Simulation summary

| Compound | Case | Method | W_adh with GaN(10−10) (DFT, r²SCAN+rVV10) [J/m²] | Specific interfacial energy σ with the (10−10) face of GaN calculated using r2SCAN+rVV10 [J/m²] |
|---|---|---|---|---|
| eta-Mn₃N₂ | partner: GaN(10-10) | r2SCAN+rVV10 | 1.76 | 1.82 |